Simulation summary

Calculations on monoclinic PaSr2Cs3S6 (C2/m) with r²SCAN+rVV10 yield an average Cs Bader charge of 0.79 e, an average Sr Bader charge of 1.53 e, an average Pa Bader charge of 2.38 e and an average S Bader charge of -1.30 e.
With r2SCAN meta-GGA, we obtain for AgSiF6 (P-1) an average Ag Bader charge of 1.38 e, an average Si Bader charge of 3.41 e and an average F Bader charge of -0.80 e.
Calculations on rhombohedral CuPt3B (R-3m) with r2SCAN meta-GGA yield an average Pt Bader charge of -0.31 e, an average Cu Bader charge of 0.41 e and an average B Bader charge of 0.53 e.
Calculations on trigonal barium carbodiimide (P3121) with r2SCAN meta-GGA yield an average Ba Bader charge of 1.58 e, an average C Bader charge of 1.64 e and an average N Bader charge of -1.61 e.
With r²SCAN+U, we obtain for monoclinic PtCuBa3O6 (C2/c) an average Ba Bader charge of 1.55 e, an average Cu Bader charge of 1.06 e, an average Pt Bader charge of 1.47 e and an average O Bader charge of -1.20 e.
With r2SCAN meta-GGA, we obtain for Pd4InSe8 (F-43m) an average Pd Bader charge of 0.32 e, an average In Bader charge of 1.04 e and an average Se Bader charge of -0.29 e.
With r2SCAN meta-GGA, we obtain for AlCm3TiS7 (P63) an average Al Bader charge of 2.35 e, a ⟨q_Bader⟩(Cm) of 1.86 e, an average Ti Bader charge of 1.46 e and an average S Bader charge of -1.34 e.
With r2SCAN meta-GGA, we obtain for orthorhombic Ru2WV3 (Cmmm) an average V Bader charge of 1.00 e, an average W Bader charge of -0.66 e and an average Ru Bader charge of -1.17 e.
With r²SCAN+U+rVV10, we obtain for CuMg2Cl6 (C2/m) an average Cu Bader charge of 1.05 e, an average Mg Bader charge of 1.74 e and an average Cl Bader charge of -0.75 e.
Calculations on triclinic CrLa6Ge2Se14 (P1) with r²SCAN+rVV10 yield an average La Bader charge of 1.86 e, an average Cr Bader charge of 1.09 e, an average Ge Bader charge of 1.04 e and an average Se Bader charge of -1.02 e.
With r²SCAN+U, we obtain for monoclinic Ta2Mn2O7 (C2/m) an average Mn Bader charge of 1.59 e, an average Ta Bader charge of 2.92 e and an average O Bader charge of -1.29 e.
Calculations on tetragonal Ga4Rh5Mn (P4/mmm) with r2SCAN meta-GGA yield an average Mn Bader charge of 0.83 e, an average Rh Bader charge of -0.70 e and an average Ga Bader charge of 0.67 e.
With r2SCAN meta-GGA, we obtain for tetragonal Tl2YBa (P4/mmm) an average Ba Bader charge of 1.14 e, an average Y Bader charge of 1.54 e and an average Tl Bader charge of -1.34 e.
With r²SCAN+rVV10, we obtain for CsBr4 (P21/c) an average Cs Bader charge of 0.85 e and an average Br Bader charge of -0.21 e.
Calculations on orthorhombic Sn8Co2Sr (Cccm) with r2SCAN meta-GGA yield an average Sr Bader charge of 1.41 e, an average Co Bader charge of -0.51 e and an average Sn Bader charge of -0.05 e.
Calculations on Ca7MnN6 (Pbcn) with r2SCAN meta-GGA yield an average Ca Bader charge of 1.39 e, an average Mn Bader charge of 1.40 e and an average N Bader charge of -1.85 e.
Calculations on orthorhombic Zn5RuZr6 (Cmmm) with r2SCAN meta-GGA yield an average Zr Bader charge of 1.23 e, an average Ru Bader charge of -2.00 e and an average Zn Bader charge of -1.07 e.
With r²SCAN+rVV10, we obtain for rhombohedral In3Tl4NaBr8 (R-3m) an average Na Bader charge of 0.89 e, an average Tl Bader charge of 0.66 e, an average In Bader charge of 0.72 e and an average Br Bader charge of -0.71 e.
Calculations on monoclinic NaK3Rb2I6 (C2/m) with r²SCAN+rVV10 yield an average Rb Bader charge of 0.81 e, an average K Bader charge of 0.83 e, an average Na Bader charge of 0.88 e and an average I Bader charge of -0.83 e.
With r2SCAN meta-GGA, we obtain for orthorhombic NiRh2Ge (Fmmm) an average Rh Bader charge of -0.31 e, an average Ni Bader charge of 0.18 e and an average Ge Bader charge of 0.44 e.
With r2SCAN meta-GGA, we obtain for monoclinic ZnCo5 (C2/m) an average Co Bader charge of -0.02 e and an average Zn Bader charge of 0.09 e.
With r2SCAN meta-GGA, we obtain for tetragonal In6Er11Ge4 (I4/mmm) an average Er Bader charge of 1.45 e, an average In Bader charge of -1.28 e and an average Ge Bader charge of -2.07 e.
Calculations on monoclinic Rb6I5 (C2/m) with r²SCAN+rVV10 yield an average Rb Bader charge of 0.79 e and an average I Bader charge of -0.84 e.
Calculations on trigonal PaCrYO6 (P312) with r2SCAN meta-GGA yield an average Y Bader charge of 2.23 e, an average Cr Bader charge of 2.06 e, an average Pa Bader charge of 3.02 e and an average O Bader charge of -1.22 e.
Calculations on triclinic Fe2BaF7 (P-1) with r²SCAN+U yield an average Ba Bader charge of 1.77 e, an average Fe Bader charge of 1.86 e and an average F Bader charge of -0.78 e.
Calculations on tetragonal PtMn2Ta (P4/mmm) with r2SCAN meta-GGA yield an average Ta Bader charge of 0.87 e, an average Mn Bader charge of 0.36 e and an average Pt Bader charge of -1.58 e.
Calculations on Ba2OS (Cmc21) with r²SCAN+rVV10 yield an average Ba Bader charge of 1.45 e, an average O Bader charge of -1.47 e and an average S Bader charge of -1.44 e.
Calculations on YbU(BO3)2 (R-3) with r²SCAN+U yield an average Yb Bader charge of 1.99 e, an average U Bader charge of 2.53 e, an average B Bader charge of 2.41 e and an average O Bader charge of -1.56 e.
Calculations on trigonal Cu4Ba3P4 (P-3m1) with r2SCAN meta-GGA yield an average Ba Bader charge of 1.28 e, an average Cu Bader charge of 0.13 e and an average P Bader charge of -1.09 e.
Calculations on triclinic PaRbCl14 (P1) with r²SCAN+rVV10 yield an average Rb Bader charge of 0.89 e, an average Pa Bader charge of 2.66 e and an average Cl Bader charge of -0.25 e.
With r2SCAN meta-GGA, we obtain for orthorhombic TiYS3 (Pnma) an average Y Bader charge of 2.04 e, an average Ti Bader charge of 1.72 e and an average S Bader charge of -1.25 e.
Calculations on orthorhombic Al3Ni2Y (Cmcm) with r2SCAN meta-GGA yield an average Y Bader charge of 1.56 e, an average Ni Bader charge of -2.57 e and an average Al Bader charge of 1.19 e.